Calculated properties

glassy As50Se37Te13
functional: r2SCAN with HSE06's shift
remark: a learned potential made the glass; this method failed a lab check: Tauc gap, between like materials
calculated Tauc-plot optical bandgap: 1.099 eV

La3BiS6 (No. 148)
functional: r2SCAN+rVV10
modulus of rigidity (G): 17.4 GPa
E-modulus: 47.7 GPa
Poisson's ratio σ: 0.37
crystallographic density D_x: 4.62 g/cc
K: 61.5 GPa
universal anisotropy factor A_U: 0.40

Gd3CuO6 (P-1), temperature: 300
functional: r2SCAN+U
four-phonon contribution to the total scattering rate of heat-carrying phonons at 300 K (BTE, r2SCAN+U): 14.4 %
phonon mean free path at 50% cumulative lattice thermal conductivity at 300 K (BTE, r2SCAN+U): 22.2 nm

MnH2I4 (No. 2)
functional: r2SCAN+U+rVV10
conduction-band effective mass: 1.80 m_e

lead(II) oxide (PbO) (No. 42)
functional: r2SCAN+rVV10
principal EFG component V_zz at the Pb site: -45.3 ×10²¹ V/m²
asymmetry parameter of the electric field gradient at Pb: 0.15
principal EFG component V_zz at the O site: 2.10 ×10²¹ V/m²
asymmetry parameter of the electric field gradient at O: 0.13
absolute value of eQV_zz/h at the oxygen nucleus: 1.30 MHz
highest-frequency O NQR line: 0.388 MHz

LiRhZrO4 (No. 74)
functional: r²SCAN
E_hull: 69 meV/atom
crystal binding energy relative to isolated atoms: 5.79 eV per atom
crystallographic density D_x: 5.40 g/cc

NiAlCrO4 (No. 91), calculated at 600 K
functional: r2SCAN+U
100 × F_cubic/F_harmonic at classical thermal displacements: 20
percent 4-phonon contribution to τ⁻¹ of heat-carrying phonons: 5
wave-like tunneling share of κ_L in percent: 5

Mg2Ir2Ga (No. 127)
functional: r²SCAN
remark: metallic, and in good metals electrons carry most of the heat
Pugh ratio (K/G): 2.31
longitudinal sound velocity v_L: 4.58 km/s
v_t: 2.40 km/s
Debye-averaged speed of sound: 2.69 km/s
θ_D: 313 K
minimum phonon thermal conductivity: 0.80 W m⁻¹ K⁻¹

ZnCoGeO4 (P4122), at 300 K
functional: r2SCAN+U
phononic part of the thermal conductivity for heat flow along the crystallographic a axis: 17 W m⁻¹ K⁻¹
LTC along the b-axis: 17 W m⁻¹ K⁻¹
κ_lat (c axis): 17 W m⁻¹ K⁻¹

TiNbMoCo (F-43m)
functional: r²SCAN
unscreened Drude plasma energy: 3.95 eV
minimum Drude plasma frequency over polarization directions: 3.89 eV
energy of the lowest plasmon mode: 15.09 eV
fraction of incident sunlight absorbed by an opaque specimen: 36 %
daylight transmission at 10 nm thickness: 9 %
mean interband ε″ (800–2500 nm): 52

C2H6TeI2 (C2/c)
functional: r2SCAN + SOC
spin-orbit-induced spin splitting in the valence band: 0.00 meV
linear-in-k valence-band spin-splitting parameter: 0.00 eV Å
spin splitting of the conduction band: 0.00 meV
linear spin-splitting coefficient of the conduction band: 0.00 eV Å

Y2IrIn8 (No. 123), (113) slab, 2 In termination above YIn
functional: r²SCAN
work function Φ: 4.13 eV

Li7NbO6 (No. 146)
functional: r²SCAN
electron DOS mass m_de: 9.3 m_e
N_C (300 K): 7.1e+20 cm^-3
gap to the next-higher conduction band: 0.04 eV
hole mass: 2.2 m_e
m*_DOS,h: 2.8 m_e
valence band effective density of states N_v at 300 K: 1.2e+20 cm^-3

BaSn3O4 (No. 190)
functional: r2SCAN shifted to the HSE06 gap
calculated absorption edge offset above E_g: 0.02 eV
energy at which direct absorption first reaches 10 per micrometre: 3.48 eV
α_dir(589 nm): 0.00 per μm
ideal solar cell efficiency for a 0.5 μm thick absorber with direct absorption only: 10.6 %

CsAmI3 (No. 63)
functional: r2SCAN+rVV10
site-projected magnetic moment of Am: 6.71 Bohr magnetons

Ba6Pd2Ge (Fmmm)
functional: r2SCAN+rVV10
modulus of rigidity (G): 8.6 GPa
E-modulus: 22.3 GPa
Poisson's ratio σ: 0.29
crystallographic density D_x: 5.05 g/cc
K: 17.1 GPa
universal anisotropy factor A_U: 1.7

Sc3InS (No. 62)
functional: r²SCAN
worst-axis ρ_0λ: 123 ×10⁻¹⁶ Ω m²

Fe3NbV2(PO4)6 (R3)
functional: r2SCAN+U
electron DOS mass m_de: 4.2 m_e
N_C (300 K): 2.2e+20 cm^-3
spacing of the two lowest conduction bands in the spin channel of the CBM: 0.06 eV
spin splitting between the conduction band edges: 0.22 eV
m*_DOS,h: 20 m_e
valence band effective density of states N_v at 300 K: 2.3e+21 cm^-3

SrBi3O4I3 (No. 107)
functional: HSE06
calculated band-gap energy: 0.71 eV

VMn2Fe5 (I4/mmm)
functional: r²SCAN
L* (CIELAB colour): 79
CIE a*: 1
colour coordinate b*: 1
chroma (C*_ab): 1

Cr8Co (No. 139), +4.5% isotropic strain within the (001) plane
functional: MACE-MPA-0 (machine-learned potential)
volume: 12.4 Å3/atom

sinoite (disilicon dinitride oxide), H_i–C_N complex
functional: r²SCAN
remark: C_N–H_i(-2) is lower with its parts further apart
metastable (-/2-) CTL above the VBM: 3.38 eV

BaPdTeO6 (No. 149), Te_Pd center, equilibrated with the crystal's decomposition phases
functional: r2SCAN with HSE06 band edges
remark: further charges may be stable
defect formation energy of the +2 charge state for E_F at the valence band edge: -3.46 eV
defect formation energy of the +1 charge state for E_F at the valence band edge: -1.08 eV
defect formation energy of the 0 charge state for E_F at the valence band edge: 1.08 eV

glassy 29.3B2O3–21.6Al2O3–21.6P2O5–27.6SiO2 (mol%)
functional: r2SCAN+rVV10
remark: a learned potential made the glass
dens.: 2.258 g/cc
E-modulus: 48.862 GPa
average cation CN: 3.717
average bond length d_avg: 1.563 Å
ΔE_f: -2.701 eV per atom

Hf2AsSe2 (R-3m), spin-orbit: if heavy
functional: the Boltzmann equation for a metal (on r2SCAN's electron-phonon coupling, with PBEsol's spin-orbit correction)
ρ_ph(300 K) from r2SCAN with any SOC correction: 69.05 μΩ-cm
phonon-limited electrical resistivity at 300 K in the lowest-resistivity direction: 47.50 μΩ-cm
ratio of the largest to the smallest principal resistivity: 15.68
electron λ_mfp (300 K, r2SCAN, any SOC correction applied): 3.7 nm
r2SCAN Drude scattering time τ of electrons at 300 K, including any SOC correction: 5.5 fs
electrical resistivity of a square nanowire 8 nm wide at 300 K (r2SCAN, with any SOC correction): 60.7 μΩ-cm

Y2Cu3Zn4Al (No. 115)
functional: r²SCAN
number of electrons in occupied 4d states per Y atom: 2.4
occupied Y 4d band center relative to the Fermi level: -2.14 eV
number of electrons in occupied 3d states per Cu atom: 9.8
occupied Cu 3d band center relative to the Fermi level: -3.23 eV
number of electrons in occupied 3d states per Zn atom: 9.9
occupied Zn 3d band center relative to the Fermi level: -7.44 eV

Np2Rh3Ir3 (No. 47)
functional: r²SCAN
average net Bader charge per Np atom: 1.46 e
average net Bader charge per Rh atom: -0.34 e
average net Bader charge per Ir atom: -0.64 e

InGa3P2Sb2 (No. 156)
functional: HSE06
calculated band-gap energy: 0.00 eV

Li4WO5 (No. 2), F_O center, 2i Wyckoff site with reduced coordinates (0.28, 0.01, 0.25)
functional: r2SCAN with HSE06 band edges
remark: further charges may be stable
emission bandwidth at 300 K for hole capture by a center of charge 0: 0.75 eV

RbCdIrCl6 (P312)
functional: HSE06
calculated band-gap energy: 3.84 eV

magnesium telluride (MgTe) (No. 166)
functional: HISS
calculated max. energy gap near E_F: 3.060 eV
calculated highest occupied to lowest unoccupied eigenvalue gap: 3.060 eV
lab value: MgTe (phase not stated): band gap = 3.49 eV

WNbC2 (No. 160)
functional: MS2
calculated band-gap energy: 0.00 eV